DFT results

When a nanosheet of Ni3GeTe2 is calculated with PBEsol+DMFT, the Sommerfeld parameter γ is 9.132 mJ/(mol K²). We ran PBEsol+DMFT on NiCoSe3 [Cmc21] and found that its Sommerfeld parameter γ is 9.105 mJ/(mol K²). When BaSrNiSbO6 [F-43m] (-2% (001) biaxial strain) is calculated with PBEsol+DMFT, the Sommerfeld parameter γ is 12.95 mJ/(mol K²). When Re5Fe [Cmmm] is calculated with PBEsol+DMFT, the Sommerfeld parameter γ is 20.820 mJ/(mol K²). We ran PBEsol+DMFT on TaMoN [P4/nmm] and found that its Sommerfeld parameter γ is 1.794 mJ/(mol K²). We ran PBEsol+DMFT on Ni8Cu3 [C2/m] and found that its Sommerfeld parameter γ is 146.3 mJ/(mol K²). We ran PBEsol+DMFT on ordered Hf3Zr0.5Ti0.5N [I4/mmm] and found that its Sommerfeld parameter γ is 12.135 mJ/(mol K²). We ran PBEsol+DMFT on LaYNi4Si4 [Cmmm] and found that its Sommerfeld parameter γ is 16.35 mJ/(mol K²). We ran PBEsol+DMFT on LiCoN [Pmn21] (+3% (010) biaxial strain) and found that its Sommerfeld parameter γ is 6.816 mJ/(mol K²). We ran PBEsol+DMFT on the VMoN(1 0 0) surface [P4/nmm] (4.3 Å thick film) and found that its Sommerfeld parameter γ is 12.093 mJ/(mol K²). We ran PBEsol+DMFT on TaMoRh8 [Cmmm] and found that its Sommerfeld parameter γ is 28.60 mJ/(mol K²). When VTi2SiC4 [P3m1] (-1.5% uniaxial strain along [11-20]) is calculated with PBEsol+DMFT, the Sommerfeld parameter γ is 8.152 mJ/(mol K²).